DFT results

| crystal | space group | case | method | remark | result |
|---|---|---|---|---|---|
| CaNi2GeAs | I4mm | - | DFT (r2SCAN) | - | V_zz at the Ca nucleus -0.64 ×10²¹ V/m²; EFG asymmetry (Ca) 0.00; Ca quadrupolar coupling magnitude 0.634 MHz; highest ν_NQR(Ca) 0.136 MHz; V_zz at the Ni nucleus 0.98 ×10²¹ V/m²; EFG asymmetry (Ni) 0.99 |
| orthorhombic ZrTiMo | Imma | - | DFT (r2SCAN) | - | reflectance (λ = 450 nm) 61 %; reflectance (λ = 550 nm) 63 %; reflectance (λ = 633 nm) 59 %; reflectance (λ = 650 nm) 59 % |
| monoclinic In7GaAs7Sb | Cm | neutral Vac_In (site 4 of 5), 32 atoms/cell | DFT (r2SCAN) | - | calculated energy gap between occupied and unoccupied states 0.000 eV |
| tetragonal SrLaSn6 | P4/mmm | - | DFT (r2SCAN) | - | N(E_F) 0.49 per eV per atom |
| tetragonal Zr2MoRu5B2 | P4/mbm | - | DFT (r2SCAN) | - | Mo quadrupolar coupling magnitude 0.207 MHz; highest ν_NQR(Mo) 0.062 MHz; V_zz at the B nucleus 0.03 ×10²¹ V/m² |
| hexagonal Ti3FeRh2Al3 | P-62m | - | DFT (r2SCAN) | - | net magnetic moment μ 0.00 μ_B/atom |
| monoclinic AgAuSnO2 | C2/c | - | DFT (r2SCAN) | doubtful | harmonic mean of the directional hole effective masses 0.461 m₀ |
| phi-Mn3Al10 | - | calculated at 300 K | DFT (r2SCAN) | metallic, and in good metals electrons carry most of the heat; the lattice part leaves out scattering by electrons, so may be too high | κ_lat (a axis) 5.9 W m⁻¹ K⁻¹; b-axis lattice thermal conductivity 5.9 W m⁻¹ K⁻¹; κ_lat (c axis) 6.0 W m⁻¹ K⁻¹ |
| tetragonal Ba4SbTe2F | I4/mmm | - | DFT-PBEsol | - | softest optical mode frequency at q = 0 (negative if unstable) -109.9 1/cm |
| tetragonal PtAg3Zn4 | P4/mmm | - | DFT-PBEsol | - | calculated band gap 0.00 eV |
| monoclinic La3NiRh | C2/m | - | DFT (r2SCAN) | - | plasma frequency ω_p 2.74 eV; rms electron group velocity at E_F 3.11 ×10⁵ m/s; figure of merit ρ_0λ 21.6 ×10⁻¹⁶ Ω m²; lowest plasma frequency ω_p 2.45 eV; plasma frequency along the direction where it is highest 2.88 eV; resistivity–mean free path product along the best axis 19.8 ×10⁻¹⁶ Ω m² |
| monoclinic KCuZrTe3 | P2_1/m | - | r²SCAN+rVV10 | - | energy above the ground-state hull 0.0 meV/atom; cohesive energy (E_coh) 4.04 eV atom⁻¹; density ρ 5.39 g/cm3; DFT+SOC formation energy -0.937 eV atom⁻¹ |
| C14H12Fe2N2O6 | P21/c | - | r²SCAN+rVV10 shifted to the HSE06 gap | - | static refractive index n(0) 1.85; ε_inf 3.41; RI at 589 nm 1.91; long-wavelength birefringence 0.101; birefringence Δn at 589 nm 0.128; constringence 17 |
| orthorhombic CsK2TeCl | Cmcm | - | r²SCAN+rVV10 | - | K quadrupolar coupling magnitude 2.27 MHz; highest ν_NQR(K) 1.14 MHz; V_zz at the Te nucleus 6.51 ×10²¹ V/m²; EFG asymmetry (Te) 0.87; V_zz at the Cl nucleus -1.14 ×10²¹ V/m²; EFG asymmetry (Cl) 0.32 |
| tetragonal Cs2SrCaF6 | P4/mmm | - | hybrid DFT (HSE06) | - | calculated band gap 8.67 eV |
| monoclinic PtAg3 | C2/m | - | DFT (r2SCAN) | - | plasma frequency ω_p 6.61 eV; rms electron group velocity at E_F 9.34 ×10⁵ m/s; figure of merit ρ_0λ 10.8 ×10⁻¹⁶ Ω m²; lowest plasma frequency ω_p 6.11 eV; plasma frequency along the direction where it is highest 7.16 eV; resistivity–mean free path product along the best axis 8.59 ×10⁻¹⁶ Ω m² |